formula	space group	functional	absorption of a small sphere in water (400 to 700 nm) [μm²/μm³]	absorption of a small sphere in water (700 to 1350 nm) [μm²/μm³]
Ga1 La2 Ni2	Cmmm	r²SCAN	16	5.0
C2 Ti3 Zr1	P-3m1	r²SCAN	13	7.8
Tb5S7	C2/m	r²SCAN	2.4	11
In1 Ru4 Sb12	Im-3	r²SCAN	6.2	4.5
Cu1 Pd2 W1	R3m	r²SCAN	13	3.8
TiNb2Ga4	I4/mmm	r²SCAN	12	4.6
In1 N2 Ni1 Ti4	P-6m2	r²SCAN	13	4.4
Cu9 Pd1 Rh2	P4/mmm	r²SCAN	17	4.7
Cu3 Mg4 Ni1	P4/mmm	r²SCAN	14	3.9
PdSe	P63/mmc	r²SCAN	34	3.2
Al2 Au4 Sn1	R-3m	r²SCAN	9.6	2.4
Ir1 Ni2 Sc1	P4/mmm	r²SCAN	11	4.3
Al1 La2 Pt4 Si3	P-4m2	r²SCAN	22	7.2
Ru4 Sc11	Fm-3m	r²SCAN	11	5.9
Ba4 Cu3 O9 Y1	Pm-3n	r²SCAN	4.8	21
AuIn5	C2/m	r²SCAN	6.2	1.7
C1 N3 S4 Y8	R-3m	r²SCAN	13	25
Al1 Ga5 La6	Immm	r²SCAN	15	3.2
Ag1 Te2	P63/mmc	r2SCAN+rVV10	23	12
Ba3Sn2N2	P21/m	r2SCAN+rVV10	12	4.4
In1 Ru1 Sc2	P4/mmm	r²SCAN	14	5.1
Ba2 In1 O6 Sn1	Fm-3m	r²SCAN	0.85	16
B4 Co2 Mo1	Immm	r²SCAN	13	3.8
Ir2 Ni1 Rh1	I-4m2	r²SCAN	6.9	1.8
B1 Co4 Tm1	P6/mmm	r²SCAN	15	4.1
Hf1 P1 Sc1 Se1	R3m	r²SCAN	19	6.9
Rh2AgSn	Fm-3m	r²SCAN	19	5.2
C1 Si2 Sr1 W2	P4/mmm	r²SCAN	13	4.6
Bi3 Pd12 Sc1	P4/mmm	r²SCAN	12	3.9
BaAu11Ge	C2/m	r²SCAN	24	3.9
SrY4Au5	P4/mmm	r²SCAN	31	6.5
PdPt2B	Imma	r²SCAN	17	5.0